First-principles data

Sc2WRu3 [#65] by DFT (r2SCAN) -> elastic constant C11 325 GPa, elastic constant C12 145 GPa, elastic constant C13 96.0 GPa, elastic constant C22 325 GPa, elastic constant C23 123 GPa, elastic constant C33 368 GPa